DFT results

LiAg24Ca7F48 [Cm] by r2SCAN -> cell volume V 2456 Å³, number of formula units Z 2
NaLuO2 [I41/amd] by r2SCAN -> unit-cell volume (Z = 4) 204.1 Å³
La3Zn2 [I4/mmm] by r2SCAN+SOC -> conventional cell volume 287.4 Å³, number of atoms in the cell 10
In5As4Sb [R3m] by GFN1-xTB (tight binding) -> volume of the conventional unit cell (hexagonal axes) 882.0 Å³, number of atoms in the cell 30, volume per atom 29.40 Å³